Simulation summary

Crystal & Space group & Functional & Result \\
\hline
alpha-calcium difluoride & - & PBE & unit cell volume (12 atoms) 167.8 Å³; volume per atom 13.99 Å³ \\
LiCaRuGa3 & R3m, #160 & r2SCAN & unit cell volume (hexagonal axes, Z = 3) 315.3 Å³ \\
Hf7TiN4 & Imm2 & PBEsol & unit cell volume 353.4 Å³; number of atoms in the cell 24 \\
LiSrAgTe2 & Pnma, #62 & r²SCAN+rVV10 & unit cell volume (Z = 4) 552.2 Å³ \\
AuCuAl & F-43m & PBEsol & unit cell volume 196.0 Å³; number of formula units Z 4; volume per atom 16.33 Å³ \\
Ni13O14 & R-3, #148 & r2SCAN & unit cell volume (hexagonal axes) 742.0 Å³; number of atoms in the cell 81 \\
CaAuP & Cmcm, #63 & PBEsol & unit cell volume 243.0 Å³; number of formula units Z 4 \\
Ga2Te2Se & Imm2 & r²SCAN+rVV10 & unit cell volume 293.3 Å³; number of atoms in the cell 10; volume per atom 29.33 Å³ \\